DFT results

crystal & space group & system & method & remark & result \\
\hline
VBa$_2$Se$_4$ & P2$_1$/m & (010) surface plane, outermost layer Se, subsurface Ba$_2$VSe$_2$ & r2SCAN+rVV10 & - & local magnetic moment of the topmost V atoms 0.59 Bohr magnetons \\
amorphous Sn$_{0.76}$Ga$_{0.24}$O$_{1.88}$ & - & - & r2SCAN+rVV10 & a learned potential made the glass & mean Born effective charge of gallium 3.08 e; mean Born effective charge of oxygen -2.05 e; mean Born effective charge of tin 4.10 e \\
TlBiIn2I6 & R3 & - & r2SCAN+rVV10 & - & mean atomic volume 45.2 Å^3/atom \\
Sc$_7$YSr$_4$O$_{16}$ & Pm & at a pressure of 8 GPa & DFT (r2SCAN) & - & lowest optical phonon frequency at Γ (imaginary shown as negative) 99.59 cm⁻¹; direction-averaged optical dielectric constant 4.179; n$_{avg}$ (long-wavelength limit, mean over directions) 2.044 \\
CePS & Pnma & - & DFT (r2SCAN) & - & total magnetic moment per atom 0.33 μB/atom \\
BeNa$_6$O$_4$ & P6$_3$mc & - & DFT (r2SCAN) & - & first-neighbor distance r(Be–O) 1.69 angstrom; first-neighbor distance r(Na–O) 2.29 angstrom \\
PtNiV & Imm2 & - & DFT (r2SCAN) & - & bare conduction-electron plasma energy E$_p$ 5.02 eV; minimum unscreened plasma energy over polarizations 2.93 eV; first (lowest) plasmon energy 12.18 eV; solar-weighted absorptance of an optically thick sample 36 %; T$_{vis}$ of a 10 nm film 9 %; energy width ΔE of the hyperbolic window 0.00 eV \\
CaV2Al20 & Fd-3m & - & DFT (r2SCAN) & - & λ at the reflectance dip 610 nm; reflectivity at the dip 66 % \\
Fe2GaAl & I4/mmm & - & DFT (r2SCAN) & - & electric field gradient V$_{zz}$ at Fe -3.16 ×10²¹ V/m²; electric field gradient asymmetry η at the iron nucleus 0.00; electric field gradient V$_{zz}$ at Ga 0.36 ×10²¹ V/m²; electric field gradient asymmetry η at the gallium nucleus 0.00; Ga NQCC (absolute value) 1.49 MHz; highest zero-field quadrupole resonance frequency of the Ga nuclei 0.747 MHz \\
Sr2MgAg3Zn4 & P-4m2 & - & DFT (r2SCAN) & - & Mg NQCC (absolute value) 2.88 MHz; highest zero-field quadrupole resonance frequency of the Mg nuclei 0.865 MHz \\
BiLuO$_2$ & R$\bar{3}$m & - & DFT (r2SCAN) & - & mass density 9.86 g/cc; decomposition energy ΔE$_d$ (compound minus competing phases) 114 meV atom⁻¹; cohesion energy 5.64 eV/atom; total density of states (TDOS) at E$_F$ 0.11 per eV per atom \\
amorphous Zr$_{0.77}$Ti$_{0.23}$O$_2$ & - & - & r2SCAN+rVV10 & a learned potential made the glass & Cahill-Watson-Pohl minimum thermal conductivity at room temperature 1.1 W/m-K; high-temperature limit of the Cahill-Pohl minimum thermal conductivity 1.4 W/m-K; longitudinal acoustic (LA) sound velocity v$_{LA}$ 6.31 km s⁻¹; transverse sound velocity 3.21 km s⁻¹ \\
ZnMn$_7$N$_2$ & P4/mmm & (101) surface plane, outermost layer MnZn, subsurface Mn$_2$N & DFT (r2SCAN) & - & work function φ 3.89 eV \\
AgKSe & P4/nmm & (100) surface plane, outermost layer a half layer of AgKSe, subsurface AgKSe & r2SCAN+rVV10 & - & shift of the outer K atoms toward the vacuum, relative to the slab midplane 0.14 angstrom; shift of the outer Ag atoms toward the vacuum, relative to the slab midplane -0.77 angstrom; shift of the outer Se atoms toward the vacuum, relative to the slab midplane -0.06 angstrom \\
RbSbS2 & P-1 & interstitial S & DD-RSH-CAM & - & (2+/0) CTL above the VBM 1.03 eV; (2+/0) CTL below the CBM 2.23 eV; (0/2-) CTL above the VBM 2.20 eV; (0/2-) CTL below the CBM 1.07 eV \\
Hg$_3$SeO$_{10}$Te$_2$ & P2$_1$ & - & r2SCAN+rVV10 & - & Pugh ratio (K/G) 3.76; compressional wave velocity 3.36 km s⁻¹; shear-wave speed c$_s$ 1.49 km s⁻¹; average sound speed v$_{avg}$ 1.68 km s⁻¹; Debye temperature T$_D$ 203 K; minimum phonon thermal conductivity 0.58 W/m-K \\